Simulation summary

- Ba2GaSe3 [P21/m]: DFT (r2SCAN) unit cell volume (72 atoms) 2592 Å³, volume per atom 36.00 Å³
- Hf2Zr2MoC5 [C2/m]: DFT (r2SCAN) unit cell volume 243.8 Å³, number of atoms in the cell 20, volume per atom 12.19 Å³
- Cu3(TeO3)Cl3 [P-1]: r²SCAN+U unit cell volume (Z = 2) 349.6 Å³, volume per atom 17.48 Å³
- ordered Hf0.5Zr1.5Cu [P4mm]: vdW-DF-cx unit cell volume (6 atoms) 111.9 Å³